Simulation summary

When KSbTe2 (space group R3m) is calculated with PET-OMat-S (machine-learned potential), the average volume per atom is 36.8 Å^3/atom.
We ran r2SCAN+rVV10 on In$_{2}$S$_{5}$ (space group Cc) and found that its hole effective mass m$_{h}$* at 10° from the (001) normal is 1.7 m₀, its hole effective mass at 10 degrees from the crystallographic a direction is 2.1 m₀ and its effective hole mass parallel to b is 2.6 m₀.
We ran r2SCAN on BaPd2PtIn4 (space group R-3m) and found that its optical reflectivity R at 450 nm is 37 %, its optical reflectivity R at 550 nm is 52 %, its optical reflectivity R at 633 nm is 66 % and its optical reflectivity R at 650 nm is 67 %.
When p-type carriers in Ca$_{2}$Bi$_{2}$O$_{5}$ (space group P$\bar{1}$) is calculated with HSE06, the Seebeck coefficient α for a doping density of 1e+18/cm³ at 900 K is 759 uV/K, the Seebeck coefficient α for a doping density of 1e+19/cm³ at 900 K is 561 uV/K, the Seebeck coefficient α for a doping density of 1e+20/cm³ at 900 K is 362 uV/K and the Seebeck coefficient α for a doping density of 1e+21/cm³ at 900 K is 160 uV/K.